Computed values

PET-OMat-S (machine-learned potential) run on Mo2NbCrC2 (space group P3m1) finished: cell volume (6 atoms) = 74.06 Å³
r²SCAN+D4 run on TiZr2Te2 (space group I4/mmm) finished: volume of the conventional unit cell = 250.7 Å³, number of formula units Z = 2
HSE06 run on Al6Ba4O12S (space group I-43m) finished: unit cell volume = 856.8 Å³, number of atoms in the cell = 46
HSE06 run on Ba2ZrS2Te2 (space group I4/mmm) finished: cell volume V = 442.0 Å³, number of formula units Z = 2
PBE+D3(BJ) run on Sb2S3 (antimony trisulfide) (space group Pnma) finished: unit cell volume = 469.7 Å³, number of formula units Z = 4
r2SCAN run on Hf2GeO2 (space group P63/mmc) finished: unit cell volume = 145.6 Å³, number of atoms in the cell = 10, volume per atom = 14.56 Å³
PBEsol run on wurtzite CdTe (space group P63mc) finished: unit cell volume = 137.2 Å³, number of atoms in the cell = 4
r2SCAN run on ZnAu2Cu (space group I-4m2) finished: volume of the conventional unit cell = 121.1 Å³, number of formula units Z = 2
SevenNet-0 (machine-learned potential) run on In2AgCdSr2 (space group Cm) finished: cell volume = 348.9 Å³, number of atoms in the cell = 12
r²SCAN+rVV10 run on InMn2O4 (space group Imma) finished: unit cell volume (Z = 4) = 334.6 Å³, volume per atom = 11.95 Å³
PBEsol run on Hf2CN (space group P4/mmm) finished: unit cell volume = 47.04 Å³, number of formula units Z = 1, volume per atom = 11.76 Å³
HSEsol run on AlZn2AgTe4 (space group I-42m) finished: cell volume (16 atoms) = 461.8 Å³
r2SCAN run on ReAm2O5 (space group I4/m) finished: volume of the conventional unit cell = 445.8 Å³, number of formula units Z = 4, volume per atom = 13.93 Å³
HSE06 run on Al2BiLuO6 (space group P4/mmm) finished: cell volume V = 101.4 Å³, number of atoms in the cell = 10
PBEsol run on Sn8Ga7Pt8Ru (space group F-43m) finished: cell volume V (Z = 4) = 1887 Å³
r²SCAN+rVV10 run on Sr2TeSe (space group R-3m) finished: conventional cell volume (hexagonal axes) = 403.2 Å³, number of formula units Z = 3